Simulation summary

Ca6AgAl2 (Immm); r²SCAN; cell volume per atom 32.3 Å3/atom
CN₂OS₂ (P2₁2₁2₁), 4 GPa; DD-r²SCANH; calculated lowest direct bandgap 4.281 eV
FeSb₂Se₄ (C2/m); r²SCAN; Curie–Weiss temperature -70 K
TaNbAl2 (P4/mmm); r²SCAN; ε2^inter(3 eV) 13; ε2^inter(5 eV) 6.9